Simulation summary

Task: estimate the AMSET without the carriers' screening of phonons (r2SCAN's bands fitted to HSE06's, with spin-orbit coupling) result for PbSnS2 (Pmc2_1, No. 26).
Answer: AMSET-calculated hole mobility μh at 600 K 24 cm²/Vs, AMSET-calculated p-type power factor maximized over carrier concentration at 600 K 5.4 μW/(cm K²), AMSET-predicted Seebeck coefficient α at nh = 10¹⁹ cm⁻³ and T = 600 K 301 uV/K, maximum p-type thermoelectric figure of merit at 600 K (assumed κL) 0.27, AMSET hole mobility along the second-best axis at 600 K 25 cm²/Vs and inverse hole lifetime due to polar phonons in the impurity-free crystal at 600 K 143.9 per ps